Simulation summary

- Sr4Sc4In3Ga (No. 107), -2% uniaxial strain along [110]: PBEsol a-axis lattice constant 6.845 Å, lattice constant c 15.38 Å, D_calc 4.353 g/cm^3, mean nearest-neighbour (NN) spacing 3.025 Å, shortest In–neighbor distance in the first coordination shell 2.933 Å, distance from In to its farthest first-shell neighbor 3.587 Å
- Mg4Rh4PbSi3 (No. 107): PBEsol frequency of the lowest Γ-point optical mode (negative values denote imaginary frequencies) 64.18 cm-1
- Zr7Rh3 (No. 186): r2SCAN (remark: metallic, and in good metals electrons carry most of the heat) B/G 3.47, longitudinal elastic wave velocity (vl) 4.56 km s⁻¹, transverse acoustic velocity 2.08 km s⁻¹, mean acoustic wave velocity 2.34 km s⁻¹, ΘD 254 K, κph,min 0.64 W m-1 K-1
- AgSn2SbTe4 (No. 10): r²SCAN+rVV10 imaginary part of the dielectric constant due to interband transitions at 0.5 eV 66, imaginary part of the dielectric constant due to interband transitions at 0.75 eV 76, imaginary part of the dielectric constant due to interband transitions at 1 eV 80, imaginary part of the dielectric constant due to interband transitions at 1.25 eV 64, imaginary part of the dielectric constant due to interband transitions at 1.5 eV 40, imaginary part of the dielectric constant due to interband transitions at 2 eV 25